First-principles data

## W2FePt (I4/mmm)
r2SCAN results
permittivity at 633 nm (ε1): -5.7
permittivity at 633 nm (ε2): 29

## NiRhO2 (Pmmm)
r²SCAN+U results
permittivity at 633 nm (ε1): 6.5
permittivity at 633 nm (ε2): 5.8

## Ca2LaSi6 (P6/mmm)
r2SCAN results
permittivity at 633 nm (ε1): -12
permittivity at 633 nm (ε2): 7.3

## SrPd4Pt (Cmmm)
r2SCAN results
permittivity at 633 nm (ε1): -8.7
permittivity at 633 nm (ε2): 18

## Sc2Rh5AlB2 (P4/mbm)
r2SCAN results
permittivity at 633 nm (ε1): 5.6
permittivity at 633 nm (ε2): 19

## CoPtAl2 (P4/mmm)
r2SCAN results
permittivity at 633 nm (ε1): 0.48
permittivity at 633 nm (ε2): 9.5

## Zr4PSe5 (C2/m)
r2SCAN results
permittivity at 633 nm (ε1): 2.2
permittivity at 633 nm (ε2): 16

## Ba3Zr2O6 (I4/mmm)
r2SCAN results
permittivity at 633 nm (ε1): 3.5
permittivity at 633 nm (ε2): 1.2

## TiWGe (Pnma)
r2SCAN results
permittivity at 633 nm (ε1): 5.5
permittivity at 633 nm (ε2): 24

## antiperovskite Yb3PbO
r2SCAN results
permittivity at 633 nm (ε1): 5.5
permittivity at 633 nm (ε2): 12

## Ti2AlN (R3m)
r2SCAN results
permittivity at 633 nm (ε1): 3.7
permittivity at 633 nm (ε2): 17

## LaY2Te4 (Cmcm)
r²SCAN+rVV10 results
permittivity at 633 nm (ε1): 7.3
permittivity at 633 nm (ε2): 1.0

## La4Sb2N2S (C2/m)
r²SCAN+rVV10 results
permittivity at 633 nm (ε1): 12
permittivity at 633 nm (ε2): 3.3

## Ba4Pd3Au (Pmm2)
r2SCAN results
permittivity at 633 nm (ε1): 2.7
permittivity at 633 nm (ε2): 12

## Sc3PtN (Pm-3m)
r2SCAN results
permittivity at 633 nm (ε1): 7.0
permittivity at 633 nm (ε2): 8.1

## LaS (P63/mmc)
r²SCAN+rVV10 results
permittivity at 633 nm (ε1): -3.5
permittivity at 633 nm (ε2): 8.8

## VRuAg2 (P4/nmm)
r2SCAN results
permittivity at 633 nm (ε1): -6.1
permittivity at 633 nm (ε2): 24

## Y6C2PS3 (C2/m)
r2SCAN results
permittivity at 633 nm (ε1): 8.6
permittivity at 633 nm (ε2): 5.2

## Hf4IrGa3 (Pmm2)
r2SCAN results
permittivity at 633 nm (ε1): -2.6
permittivity at 633 nm (ε2): 18

## MgAg3Ga7 (P3m1)
r2SCAN results
permittivity at 633 nm (ε1): -32
permittivity at 633 nm (ε2): 25

## ScTiIr (P-62m)
r2SCAN results
permittivity at 633 nm (ε1): 6.0
permittivity at 633 nm (ε2): 18

## ScTi5Fe6 (Immm)
r2SCAN results
permittivity at 633 nm (ε1): 19
permittivity at 633 nm (ε2): 37

## HfMoCu (P4/nmm)
r2SCAN results
permittivity at 633 nm (ε1): 16
permittivity at 633 nm (ε2): 24

## ScPd9Ga2 (P4/mmm)
r2SCAN results
permittivity at 633 nm (ε1): 4.2
permittivity at 633 nm (ε2): 26

## InBi (F-43m)
r²SCAN+rVV10 results
permittivity at 633 nm (ε1): 5.7
permittivity at 633 nm (ε2): 13

## TiCu5Sn2 (P4/mmm)
r2SCAN results
permittivity at 633 nm (ε1): -0.33
permittivity at 633 nm (ε2): 26

## Ca5AuZn4 (P4/mmm)
r2SCAN results
permittivity at 633 nm (ε1): -4.1
permittivity at 633 nm (ε2): 4.6

## Rh2HfGe (I4/mmm)
r2SCAN results
permittivity at 633 nm (ε1): 6.6
permittivity at 633 nm (ε2): 27

## Ba5In4 (C2/m)
r2SCAN results
permittivity at 633 nm (ε1): -0.63
permittivity at 633 nm (ε2): 15

## Zr2RhPt3Si4 (P-4m2)
r2SCAN results
permittivity at 633 nm (ε1): 10
permittivity at 633 nm (ε2): 23

## Ni3VS4 (P-43m)
r2SCAN results
permittivity at 633 nm (ε1): 11
permittivity at 633 nm (ε2): 7.6

## monoclinic TaNi3
r2SCAN results
permittivity at 633 nm (ε1): 12
permittivity at 633 nm (ε2): 30